{"compound": "Br11 Cu2 Li4 Na3", "space_group": "#2", "method": "r2SCAN", "total magnetic moment per formula unit [μB]": 0.00}
{"compound": "B2 FeCo", "method": "PW91", "total magnetic moment per formula unit [μB]": 4.47}
{"compound": "Ac3 In1 N1", "space_group": "#221", "method": "r2SCAN", "total magnetic moment per formula unit [μB]": 0.00}
{"compound": "Co5 Cu2", "space_group": "#71", "method": "r2SCAN", "remark": "another spin order may be lower", "total magnetic moment per formula unit [μB]": 9.25}
{"compound": "N3 P1 Si1", "space_group": "#31", "method": "r2SCAN", "total magnetic moment per formula unit [μB]": 0.00}
{"compound": "Cr2 Nb2 O9 Pb1", "space_group": "#36", "method": "r2SCAN", "remark": "another spin order may be lower", "total magnetic moment per formula unit [μB]": 6.01}
{"compound": "Ba4 P2 S1", "space_group": "#122", "method": "r²SCAN+rVV10", "total magnetic moment per formula unit [μB]": 0.00}
{"compound": "Co3Pd2", "space_group": "P4/mmm", "method": "vdW-DF-cx", "remark": "another spin order may be lower", "total magnetic moment per formula unit [μB]": 6.04}
{"compound": "LaDyOSe2", "space_group": "P4/nmm", "method": "r2SCAN", "remark": "4f moments left out", "total magnetic moment per formula unit [μB]": 0.00}
{"compound": "MnI2 (manganese(II) iodide)", "space_group": "#164", "method": "r²SCAN+U+rVV10", "remark": "in its own antiferromagnetic order", "total magnetic moment per formula unit [μB]": 0.00}
{"compound": "In2 O4 Pb1", "space_group": "#227", "method": "r2SCAN", "total magnetic moment per formula unit [μB]": 0.00}
{"compound": "Ba1 Cr2 P2", "space_group": "#139", "method": "PBE", "total magnetic moment per formula unit [μB]": 0.00}
{"compound": "Ba2 Bi1 Nb1 O6", "space_group": "#148", "method": "r²SCAN+rVV10", "total magnetic moment per formula unit [μB]": 0.00}
{"compound": "Co2 Si1 Zn1", "space_group": "#225", "method": "r2SCAN", "total magnetic moment per formula unit [μB]": 0.00}
{"compound": "Cr1 Nb2 Te6", "space_group": "#12", "method": "r²SCAN+rVV10", "total magnetic moment per formula unit [μB]": 0.00}
{"compound": "B8 Hg1 Ti5", "space_group": "#187", "method": "r2SCAN", "total magnetic moment per formula unit [μB]": 0.00}
{"compound": "MnPt7", "space_group": "Cmmm", "method": "PBEsol", "remark": "another spin order may be lower", "total magnetic moment per formula unit [μB]": 4.29}
{"compound": "BaSrCo2O4", "space_group": "I-4", "method": "r²SCAN+U", "total magnetic moment per formula unit [μB]": 0.00}
{"compound": "As2 Ni4 Sb2 Zr3", "space_group": "#121", "method": "r2SCAN", "total magnetic moment per formula unit [μB]": 0.00}
{"compound": "Ca3 In2 O6", "space_group": "#139", "method": "HSE06", "total magnetic moment per formula unit [μB]": 0.00}
{"compound": "Rh1 Sc1 Si2 Zr1", "space_group": "#12", "method": "r2SCAN", "total magnetic moment per formula unit [μB]": 0.00}
{"compound": "La2 N3 Ru1", "space_group": "#71", "method": "r2SCAN", "total magnetic moment per formula unit [μB]": 0.00}
{"compound": "pyrochlore Lu2Mn2O7", "method": "PBE+U", "total magnetic moment per formula unit [μB]": 6.00}
{"compound": "Ge4 S1 Se3", "space_group": "#2", "method": "r²SCAN+rVV10", "total magnetic moment per formula unit [μB]": 0.00}